We ran BEEF-vdW on Fe7 Si1 in #139 and found that its unit cell volume (16 atoms) is 183.2 Å³. When Al1 B2 Be2 in #164 is calculated with r2SCAN, the cell volume V (5 atoms) is 46.90 Å³. When AgMgZnGaS4 in I-4 is calculated with r2SCAN, the unit cell volume is 340.6 Å³ and the number of formula units Z is 2. We ran r²SCAN+rVV10 on Ba2 F6 Hf2 K2 Mg1 O5 in #129 and found that its conventional cell volume is 521.6 Å³, its number of atoms in the cell is 36 and its volume per atom is 14.49 Å³. When barium indate in #12 is calculated with PBEsol, the unit-cell volume (18 atoms) is 303.7 Å³ and the volume per atom is 16.87 Å³. We ran r²SCAN+rVV10 on O5 Se1 Ti1 in #15 and found that its volume of the unit cell is 719.0 Å³, its number of atoms in the cell is 56 and its volume per atom is 12.84 Å³. When Ni3Sn2In2 in C2/m is calculated with optB88-vdW, the unit cell volume is 259.9 Å³ and the number of atoms in the cell is 14. We ran r2SCAN on orthorhombic HCN in Imm2 and found that its volume of the unit cell is 82.62 Å³ and its number of atoms in the cell is 6. We ran PBEsol on Hg2 S2 Se1 Zn1 in #119 and found that its conventional cell volume is 290.4 Å³ and its number of atoms in the cell is 12. When La6 O6 S2 Se1 in #162 is calculated with r²SCAN-L, the cell volume V is 300.3 Å³, the number of formula units Z is 1 and the volume per atom is 20.02 Å³. When Th2Ge in I4/mcm is calculated with r2SCAN, the unit cell volume is 335.8 Å³, the number of formula units Z is 4 and the volume per atom is 27.98 Å³. When Al1 Ga2 N3 in #44 is calculated with r2SCAN, the unit cell volume (Z = 2) is 132.6 Å³. When Ca3Ni2Ge3 in Cmcm is calculated with r2SCAN, the unit cell volume is 633.0 Å³ and the number of atoms in the cell is 32. When Pt1 Rh1 in #59 is calculated with rSCAN, the unit cell volume is 58.15 Å³ and the number of formula units Z is 2. We ran r2SCAN on Fe1 Ni2 W1 in #139 and found that its volume of the unit cell (8 atoms) is 95.60 Å³. When LiBa2AgAs2 in P-6m2 is calculated with r2SCAN, the unit cell volume is 165.3 Å³ and the number of atoms in the cell is 6. When Co1 Ni1 Si1 in #62 is calculated with r2SCAN, the unit cell volume is 126.0 Å³ and the number of atoms in the cell is 12. When Al1 Cu1 Hf2 in #123 is calculated with PBEsol, the volume of the conventional unit cell is 68.59 Å³, the number of atoms in the cell is 4 and the volume per atom is 17.15 Å³. We ran r²SCAN+D3(BJ) on As1 Br1 Se1 in #160 and found that its unit cell volume (hexagonal axes, Z = 3) is 233.4 Å³ and its volume per atom is 25.93 Å³. We ran r2SCAN on Mo3 Re5 Zr4 in #187 and found that its volume of the unit cell is 212.5 Å³, its number of formula units Z is 1 and its volume per atom is 17.71 Å³. When B20 manganese monosilicide is calculated with PBE, the cell volume V (Z = 4) is 92.22 Å³. When Cd4 Pb1 Se1 Te4 in #139 is calculated with PBEsol, the cell volume (20 atoms) is 544.6 Å³. We ran PBE on CuAu-ordered Ga2SbAs and found that its unit cell volume is 107.3 Å³ and its number of formula units Z is 1. When Au5 Cu1 Sn6 in #12 is calculated with PBEsol, the unit cell volume (24 atoms) is 524.7 Å³ and the volume per atom is 21.86 Å³. When Hg1 K2 Se4 Si1 in #121 is calculated with r2SCAN, the unit-cell volume is 442.8 Å³ and the number of formula units Z is 2. When wolframite-type zinc tungstate is calculated with PET-OMat-S+D3(BJ) (machine-learned potential), the cell volume is 136.0 Å³, the number of formula units Z is 2 and the volume per atom is 11.33 Å³. When Fe1 W3 in #225 is calculated with HSE06 (remark: not the ground state), the conventional cell volume is 242.2 Å³ and the number of atoms in the cell is 16. When Ba1 Sb1 in #194 is calculated with SCAN+rVV10, the volume of the conventional unit cell (Z = 2) is 172.0 Å³. When Mg1 Sb5 in #12 is calculated with r²SCAN+rVV10, the unit cell volume (24 atoms) is 710.9 Å³. When y-yttrium disilicate is calculated with r2SCAN, the volume of the unit cell (22 atoms) is 282.7 Å³. When BST50 in #99 is calculated with PBE, the volume of the conventional unit cell is 127.8 Å³ and the number of atoms in the cell is 10. When Eu1 Pd3 Se4 in #223 is calculated with r2SCAN, the conventional cell volume is 348.0 Å³, the number of atoms in the cell is 16 and the volume per atom is 21.75 Å³.